Calculated properties

Q: What does HSE06 give for ZrIr2In (space group #139)?
A: The volume of the unit cell is 135.4 Å³ and the number of formula units Z is 2.

Q: What does r²SCAN+U give for MnFe(BO3)(CO3) (space group #13)?
A: The volume of the unit cell is 191.8 Å³ and the number of formula units Z is 2.

Task: estimate the PBE+D4 result for Mg3ZnO4 (space group #221).
Answer: volume of the unit cell (8 atoms) 76.33 Å³

Q: What does r2SCAN give for HfCuGa (space group #194)?
A: The volume of the unit cell is 95.82 Å³ and the number of atoms in the cell is 6.